According to DFT (PBEsol), MgZnSi (space group F-43m, #216) has a density of electronic states g(E) within roughly 0.2 eV on either side of the Fermi level of 0.175 states/eV per atom, a Fermi velocity averaged over the Fermi surface of 7.583 10⁵ m/s, a Hill shear modulus of 31.56 GPa, a Young's modulus (Voigt–Reuss–Hill average) of 82.42 GPa, a C11 of 104.4 GPa and a C12 of 54.00 GPa.